First-principles data

formula	space group	case	functional	remark	result	experimental value
YFe6Ge6	Cmcm	-	r²SCAN	-	energy above the ground-state hull 2 meV atom⁻¹; cohesive energy Ec 4.47 eV atom⁻¹; Fermi-level density of states 0.35 per eV per atom; bare electronic specific heat coefficient γ 10.8 mJ/(mol K²); crystallographic density Dx 7.70 g/cc	-
cubic Y₁₂Ni₆Ag	Im3̄	-	r²SCAN	-	energy above the ground-state hull 15 meV atom⁻¹; cohesive energy Ec 4.49 eV atom⁻¹; Fermi-level density of states 0.92 per eV per atom; bare electronic specific heat coefficient γ 41.0 mJ/(mol K²); crystallographic density Dx 5.55 g/cc	-
tetragonal La₂GeSb₄	P4̄m2	-	r²SCAN+rVV10	-	energy above the ground-state hull 119 meV atom⁻¹; cohesive energy Ec 4.16 eV atom⁻¹; Fermi-level density of states 0.34 per eV per atom; bare electronic specific heat coefficient γ 5.53 mJ/(mol K²); crystallographic density Dx 6.59 g/cc; formation energy with SOC -0.778 eV atom⁻¹	-
Ca3Al2O6	I4/mmm	element: O	r²SCAN, harmonic, at constant volume	-	constant-volume heat capacity at 298 K (r2SCAN, harmonic approximation) 206 J/(mol K)	Ca3Al2O6 (Pa-3): heat capacity = 202 J/(mol K) (powder, 298 K, adiabatic calorimetry)
WPd4Pt	P2/m	-	r²SCAN	-	energy above the ground-state hull 75 meV atom⁻¹; cohesive energy Ec 5.10 eV atom⁻¹; Fermi-level density of states 0.72 per eV per atom; bare electronic specific heat coefficient γ 10.14 mJ/(mol K²); crystallographic density Dx 14.84 g/cc; formation energy with SOC -0.086 eV atom⁻¹	-
orthorhombic CaCuZn	Pmma	-	r²SCAN	-	energy above the ground-state hull 45 meV atom⁻¹; cohesive energy Ec 2.66 eV atom⁻¹; Fermi-level density of states 0.50 per eV per atom; bare electronic specific heat coefficient γ 3.51 mJ/(mol K²); crystallographic density Dx 4.55 g/cc	-
cubic MgRhPdSb	F4̄3m	-	r²SCAN	-	energy above the ground-state hull 109 meV atom⁻¹; cohesive energy Ec 3.97 eV atom⁻¹; Fermi-level density of states 0.60 per eV per atom; bare electronic specific heat coefficient γ 5.68 mJ/(mol K²); crystallographic density Dx 9.03 g/cc; formation energy with SOC -0.514 eV atom⁻¹	-
tetragonal V₆Au₂CN	P4/mmm	-	r²SCAN	-	energy above the ground-state hull 1 meV atom⁻¹; cohesive energy Ec 5.29 eV atom⁻¹; Fermi-level density of states 0.42 per eV per atom; bare electronic specific heat coefficient γ 10.0 mJ/(mol K²); crystallographic density Dx 9.40 g/cc; formation energy with SOC -0.585 eV atom⁻¹	-
trigonal ordered W₀.₇₅Mo₀.₂₅Te₀.₅Se₀.₅S	P3m1	-	r²SCAN+rVV10	-	energy above the ground-state hull 94 meV atom⁻¹; cohesive energy Ec 5.09 eV atom⁻¹; Fermi-level density of states 0.06 per eV per atom; bare electronic specific heat coefficient γ 0.42 mJ/(mol K²); crystallographic density Dx 8.06 g/cc; formation energy with SOC -0.574 eV atom⁻¹	-
cubic Zr₄Co₇Si₆	Im3̄m	-	r²SCAN	-	energy above the ground-state hull 22 meV atom⁻¹; cohesive energy Ec 5.64 eV atom⁻¹; Fermi-level density of states 0.35 per eV per atom; bare electronic specific heat coefficient γ 13.9 mJ/(mol K²); crystallographic density Dx 6.89 g/cc	-
Hf5Si3	P63/mcm	-	r²SCAN, harmonic	-	band-edge frequency ratio f_upper/f_lower of the first phononic bandgap calculated with r2SCAN (1 if no gap exists) 1.07; E_ZPE (r2SCAN) 36.1 meV atom⁻¹; DFT (r2SCAN) vibrational entropy at T = 298 K 251.2 J/(mol K)	-
Be5Ti	P6/mmm	-	PET-OMAD-S (machine-learned potential)	-	frequency of the lowest Γ-point optical mode (negative values denote imaginary frequencies) 286.5 1/cm; direction-averaged CLTE at 300 K 10.02 ×10⁻⁶ K⁻¹; CTE perpendicular to c at 300 K 7.932 ×10⁻⁶ K⁻¹; linear thermal expansivity along c at 300 K 14.19 ×10⁻⁶ K⁻¹; Grüneisen parameter at 300 K 1.186; Cp at 300 K 101.58 J/(mol K)	-
hexagonal MgAuAs	P6₃/mmc	-	r²SCAN	-	energy above the ground-state hull 220 meV atom⁻¹; cohesive energy Ec 2.93 eV atom⁻¹; Fermi-level density of states 0.15 per eV per atom; bare electronic specific heat coefficient γ 1.11 mJ/(mol K²); crystallographic density Dx 8.27 g/cc; formation energy with SOC -0.279 eV atom⁻¹	-
tetragonal SrNi₂Si₂N(100) slab	I4/mmm	slab thickness = 7.6 Å	PBEsol+DMFT	doubtful: the k-mesh, or the interpolation on it, may be too coarse	electronic heat capacity coefficient 8.178 mJ/(mol K²)	-
orthorhombic CaCu₃Ga₂	Cmcm	-	r²SCAN	-	energy above the ground-state hull 45 meV atom⁻¹; cohesive energy Ec 3.50 eV atom⁻¹; Fermi-level density of states 0.34 per eV per atom; bare electronic specific heat coefficient γ 4.86 mJ/(mol K²); crystallographic density Dx 6.15 g/cc	-
hexagonal Zr₄GaC₂Sb	P6̄m2	-	r²SCAN	-	energy above the ground-state hull 50 meV atom⁻¹; cohesive energy Ec 6.28 eV atom⁻¹; Fermi-level density of states 0.39 per eV per atom; bare electronic specific heat coefficient γ 7.28 mJ/(mol K²); crystallographic density Dx 6.89 g/cc; formation energy with SOC -0.859 eV atom⁻¹	-
orthorhombic TaMn₃Cr₂	Cmmm	-	PBEsol+DMFT	-	electronic heat capacity coefficient 32.904 mJ/(mol K²)	-
monoclinic RbWO(P₂O₇)	P2₁/c	-	r²SCAN+U	-	vib. entropy (50 K) 29 J/(mol K); vib. entropy (100 K) 78 J/(mol K); vib. entropy (200 K) 167 J/(mol K); vib. entropy (298 K) 239 J/(mol K); vib. entropy (600 K) 401 J/(mol K); vib. entropy (1000 K) 540 J/(mol K)	-
Co2RhTa4Se12	C2/m	-	r²SCAN+rVV10	-	energy above the ground-state hull 9 meV atom⁻¹; cohesive energy Ec 5.05 eV atom⁻¹; Fermi-level density of states 0.15 per eV per atom; bare electronic specific heat coefficient γ 6.6 mJ/(mol K²); crystallographic density Dx 7.81 g/cc; formation energy with SOC -0.755 eV atom⁻¹	-
tetragonal Ir₃Ga₂Al	P4/mmm	-	r²SCAN	-	energy above the ground-state hull 12 meV atom⁻¹; cohesive energy Ec 5.73 eV atom⁻¹; Fermi-level density of states 0.24 per eV per atom; bare electronic specific heat coefficient γ 3.30 mJ/(mol K²); crystallographic density Dx 15 g/cc; formation energy with SOC -0.599 eV atom⁻¹	-
cubic MnCoIrAl	F4̄3m	-	r²SCAN	-	energy above the ground-state hull 21 meV atom⁻¹; cohesive energy Ec 5.26 eV atom⁻¹; Fermi-level density of states 0.30 per eV per atom; bare electronic specific heat coefficient γ 2.80 mJ/(mol K²); crystallographic density Dx 10.63 g/cc; formation energy with SOC -0.584 eV atom⁻¹	-
tetragonal Ti₃Au	P4/mmm	+2% equibiaxial strain in (001)	PBEsol+DMFT	-	electronic heat capacity coefficient 12.804 mJ/(mol K²)	-
cubic BaSrAgBi	F4̄3m	-	r²SCAN+rVV10	-	CV at 50 K 71.2 J/(mol K); CV at 100 K 90.8 J/(mol K); CV at 200 K 97.6 J/(mol K); CV at 298 K 98.8 J/(mol K); CV at 600 K 99.6 J/(mol K); CV at 1000 K 99.6 J/(mol K)	-
La2Ga2Ge3	C2/m	-	r²SCAN, quasi-harmonic to first order, at constant pressure, with the electrons' part, if any	-	heat capacity at constant pressure at 300 K (r2SCAN) 173.6 J/(mol K)	-